{"compound": "rhombohedral Ga₂CuPt₄La", "space_group": "R-3m", "method": "DFT-r2SCAN", "density of electronic states at ε_F [per eV per atom]": 0.33}
{"compound": "tetragonal ordered Hf₀.₇₅Zr₀.₂₅Pt₃", "space_group": "P4/mmm", "method": "DFT-r2SCAN", "unscreened Drude plasma frequency ħω_p [eV]": 2.19, "lowest principal unscreened plasma frequency [eV]": 2.01, "energy of the lowest-lying plasmon [eV]": 13.36, "interband absorption edge [eV]": 0.76, "opaque-surface solar absorptance α_sol [%]": 44, "visible light transmittance of a 10 nm film [%]": 15}
{"compound": "rhombohedral YSr₂SbO₆", "space_group": "R-3", "method": "DFT-r2SCAN", "frequency of the strongest IR mode [cm-1]": 628, "IR intensity of the most intense mode [km/mol]": 1867, "IR intensity summed over all modes [km/mol]": 7856, "highest polar longitudinal optical phonon frequency [cm-1]": 733}
{"compound": "orthorhombic VTiZrO₆", "space_group": "Pca2₁", "method": "r2SCAN+U", "remark": "the magnetic order is undecided", "site magnetic moment (max.) [Bohr magnetons]": 0.77, "magnetisation μ_0M [T]": 0.12, "energy change from FM to the most stable non-FM ordering [meV per magnetic atom]": 0.0}